[HSE06+D3] MgI2 (space group Ibam): unit cell volume (12 atoms) = 450.1 Å³
[DFT-r2SCAN] tetragonal KAuO (space group I4/mmm): unit-cell volume (24 atoms) = 519.8 Å³
[DFT-HSE06] rhombohedral BiRhO3 (space group R-3): conventional cell volume (hexagonal axes, 30 atoms) = 504.6 Å³
[PET-OMat-S (machine-learned potential)] cubic CaMgAgLa (space group F-43m): cell volume V (16 atoms) = 460.1 Å³
[DFT-r2SCAN] hexagonal FeAl6Sn2 (space group P-62m): volume of the conventional unit cell (Z = 1) = 165.0 Å³
[PET-OMat-S (machine-learned potential)] rhombohedral KInO2 (space group R3m): conventional cell volume (hexagonal axes, 12 atoms) = 182.7 Å³
[DFT-r2SCAN] TiTaRu2 (space group Fm-3m): cell volume = 241.1 Å³, number of formula units Z = 4
[DFT-r2SCAN] monoclinic CuWO4 (space group P21/c) (remark: not the ground state): unit cell volume = 131.6 Å³, number of formula units Z = 2
[DFT-r2SCAN] orthorhombic LaCrS3 (space group Pnma): cell volume = 411.2 Å³, number of formula units Z = 4
[DFT-PBEsol] CuHg2AlTe4 (space group Cm): unit cell volume = 486.4 Å³, number of formula units Z = 2
[DFT-r2SCAN] orthorhombic SrTa2N4 (space group Cmcm): volume of the unit cell (Z = 4) = 350.8 Å³
[r2SCAN+U+rVV10] monoclinic CsMoCl4 (space group C2/m): unit cell volume = 661.2 Å³, number of atoms in the cell = 24, volume per atom = 27.55 Å³
[r2SCAN+rVV10] tetragonal Hf3Te2 (space group I4/mmm): unit cell volume = 248.0 Å³, number of atoms in the cell = 10
[r2SCAN+rVV10] orthorhombic Sn4TeS3 (space group Pmn21): conventional cell volume = 449.3 Å³, number of formula units Z = 2, volume per atom = 28.08 Å³
[RPBE] cubic KIn3 (space group Fm-3m): unit cell volume (16 atoms) = 510.9 Å³
[r2SCAN+U] monoclinic Fe2InO4 (space group Cm): unit cell volume (Z = 6) = 507.4 Å³, volume per atom = 12.08 Å³
[DFT-r2SCAN] rhombohedral Zr3N (space group R-3c): unit-cell volume (hexagonal axes) = 438.0 Å³, number of atoms in the cell = 24
[PET-MAD-S 1.6 (machine-learned potential)] L12 MgAg3 (space group Pm-3m): conventional cell volume (Z = 1) = 70.41 Å³
[DFT-HSE06] monoclinic GaAl4P2Sb3 (space group Cm): cell volume V = 506.9 Å³, number of formula units Z = 2
[r2SCAN+rVV10] hexagonal KZr2Te3 (space group P-6m2): volume of the unit cell (6 atoms) = 171.0 Å³
[PET-OMat-S (machine-learned potential)] AuAgCo2In2 (space group P3m1): volume of the conventional unit cell (Z = 1) = 99.11 Å³
[r2SCAN+rVV10] orthorhombic Al9Sb5Te6 (space group Pmm2): unit cell volume (20 atoms) = 657.8 Å³, volume per atom = 32.89 Å³
[DFT-r2SCAN] tetragonal NbPtAu (space group P4mm): cell volume (Z = 2) = 99.84 Å³
[PET-OMat-S (machine-learned potential)] cubic Fe6AlSbN2 (space group Fm-3m): unit cell volume (Z = 4) = 434.6 Å³